Computed values

According to r2SCAN meta-GGA, ZnThN2 [P3m1, no. 156] has a cell volume V (Z = 1) of 62.32 Å³ and a volume per atom of 15.58 Å³.
According to MACE-MPA-0 (machine-learned potential), TiSnS4 [Imma, no. 74] has a unit-cell volume (Z = 4) of 532.3 Å³ and a volume per atom of 22.18 Å³.